Mn5Si2 in P4_12_12 / r²SCAN / rms displacement along one axis at 298 K (Mn) 0.073 Å / rms displacement along one axis at 298 K (Si) 0.079 Å
TiRuSi(1 0 0) surface in Pnma, d_slab = 12.1 Å / r2SCAN+SOC / density of states within about 0.2 eV of the Fermi level 0.691 states/eV per atom
CrPS4 in C2/m / r2SCAN+rVV10 / rms displacement along one axis at 298 K (Cr) 0.091 Å / rms displacement along one axis at 298 K (P) 0.092 Å / rms displacement along one axis at 298 K (S) 0.104 Å
SrAg(0 0 1) surface in Pnma, terminated by half a plane of SrAg, with SrAg, SrAg, SrAg and SrAg beneath / r²SCAN / tensile surface stress averaged over directions 0.3 N/m
ordered AgBr0.5I0.5, atomically thin sheet / r²SCAN (remark: doubtful) / electron affinity 4.21 eV
YIn2AlN4 in Cmmm / SevenNet-0 (machine-learned potential) / volume 12.3 Å³ per atom
Sc3PdPt2In3 in P-62m / r²SCAN / states at the Fermi level per eV per atom of its element (Sc 3d) 0.92 / states at the Fermi level per eV per atom of its element (Pd 4d) 0.17 / states at the Fermi level per eV per atom of its element (Pt 5d) 0.16 / states at the Fermi level per eV per atom of its element (In 5s) 0.027 / states at the Fermi level per eV per atom of its element (In 5p) 0.58
Ca3C3S in P1 / r²SCAN / bulk over shear modulus 2.11 / longitudinal sound speed 6.53 km/s / transverse sound speed 3.52 km/s / mean sound speed 3.93 km/s / Debye temperature 451 K / minimum lattice thermal conductivity 1.1 W/(m K)
P-3m1 PdTe2(0001) on I4/m Ba2CaWO6(101) / r2SCAN+rVV10 (remark: this method failed a lab check: work of separation) / work of separation 0.44 J/m²
C16H12BClN2 in P2_1 / r2SCAN+rVV10 / quadrupole coupling size (Cl) 66.9 MHz / highest NQR line (Cl) 33.5 MHz
MgH2(0 0 1) surface in Cmce / r2SCAN+rVV10 / surface ionization energy 6.80 eV
PdTeSe in P-3m1, m/n superlattice, m = 4, n = 4 / r2SCAN+D3(BJ) / bulk modulus 63 GPa
Ta3Ir4Zn in P4/mmm / r²SCAN / unscreened plasma energy of free electrons 6.68 eV / least unscreened plasma energy over polarisations 5.96 eV / sunlight absorbed by an opaque piece 40 % / daylight through a 10 nm film 20 % / width of hyperbolic range 0.00 eV / mean interband ε2 from 800 to 2500 nm 15
NASICON-type NaHf2(AsO4)3 / r²SCAN (remark: without LO-TO splitting) / top optical phonon 1021 cm⁻¹
SrYAgSe2S in Cmcm / r2SCAN + spin-orbit coupling / undoped Seebeck coefficient (a, 900 K) -375 μV/K / undoped Seebeck coefficient (b, 900 K) -51 μV/K
La2AgSn2 in P4/mbm / PET-OMat-S (machine-learned potential) / bulk modulus 55 GPa
K4Ac3PuO8 in R-3m / r2SCAN+U / volume 19.5 Å³ per atom
Sr2Ca2P2Se in I4/mmm, pressure: 1 GPa / PBEsol0 / theoretical band gap 1.79 eV
ordered ZnSe0.75S0.25 in P-43m / r²SCAN / isochoric specific heat at 298 K 0.353 J/(g K)
ZnGeO3 in Amm2, [010] axis strained uniaxially by +2.4% / r2SCAN+D3(BJ)-ATM / lowest optical phonon at the zone centre (negative if imaginary) 74.60 cm⁻¹ / mean electronic relative permittivity 3.140 / long-wavelength refractive index (mean over directions) 1.772
TeAsI in P2_1/m / rev-vdW-DF2 / volume 32.7 Å³ per atom
Sc3RhGa2 in P4/mmm / GGA-PBEsol / theoretical band gap 0.00 eV
Rh2WO6 in P-31m, temperature: 300 / HSE / lattice thermal conductivity in its best direction at 300 K by the Boltzmann equation in HSE06 34.85 W/(m K) / mean lattice thermal conductivity with one isotope of each element at 300 K by the Boltzmann equation in HSE06 33.16 W/(m K) / share of the heat-carrying phonons' scattering that is by four-phonon collisions at 300 K by the Boltzmann equation in HSE06 2.0 % / free path beyond which half of the heat is carried at 300 K by the Boltzmann equation in HSE06 88.7 nm / lattice thermal conductivity along a at 300 K by the Boltzmann equation in HSE06 34.85 W/(m K) / lattice thermal conductivity along b at 300 K by the Boltzmann equation in HSE06 34.85 W/(m K)
Sr2ZnO3 in Pnma, self-trapped hole / r²SCAN / trapping energy 0.44 eV / level above valence band 1.25 eV / distortion energy 0.81 eV